DFT results

Ni3Co2W2 in Cmmm by SevenNet-0 (machine-learned potential) => cell volume per atom 12.3 Å³/atom